DFT results

| Crystal | Space group | Case | Functional | Remark | Electronic specific heat coefficient [mJ/(mol K²)] |
|---|---|---|---|---|---|
| monoclinic TiSeTe | P2<sub>1</sub>/m, No. 11 | lattice fixed to that of HfSeTe | PBEsol+DMFT | - | 2.100 |
| monoclinic Ag<sub>2</sub>TiInO<sub>4</sub> | C2/m, No. 12 | - | PBEsol+DMFT | not the ground state | 65.160 |
| cubic VRuAgZn | F-43m, No. 216 | lattice fixed to that of VRuRhZn | PBEsol+DMFT | - | 18.132 |
| Ti3Si | Pm-3m | - | PBEsol+DMFT | - | 12.832 |
| orthorhombic Mn<sub>3</sub>B<sub>4</sub> | Immm, No. 71 | - | PBEsol+DMFT | - | 66.864 |
| monoclinic Mo<sub>2</sub>As<sub>3</sub> | C2/m, No. 12 | [001] axis strained uniaxially by +1% | PBEsol+DMFT | - | 4.815 |
| tetragonal MoNi<sub>2</sub>Al (110) | P4/mmm, No. 123 | slab thickness = 3.8 Å | PBEsol+DMFT | - | 11.484 |
| orthorhombic CoPdNi<sub>4</sub> | Cmmm, No. 65 | ε<sub>biax</sub> = +2.25% in the (001) plane | PBEsol+DMFT | - | 159.24 |
| cubic Pd<sub>3</sub>In | Pm-3m, No. 221 | uniaxial [001] strain of +2%, laterally clamped | PBEsol+DMFT | - | 4.672 |
| ScNb2Mn3 | P4/mmm | at 8 GPa | PBEsol+DMFT | doubtful: the result may owe much to the strain of another method's geometry | 23.232 |
| tetragonal TiZn | P4/mmm, No. 123 | - | PBEsol+DMFT | - | 7.366 |
| tetragonal Ca<sub>2</sub>NiO<sub>3</sub>F | P4/nmm, No. 129 | - | PBEsol+DMFT | - | 51.212 |